Task: estimate the r2SCAN+rVV10 result for RuOsTe₄ in P2₁2₁2, No. 18.
Answer: conventional cell volume 275.2 Å³ and number of atoms in the cell 12